At the the RPA on a reaction (on r2SCAN's orbitals) level, AgGaTe2 [I-42d] shows a ΔE_RPA for decomposition releasing Te(s) of 0.47 eV per Te atom.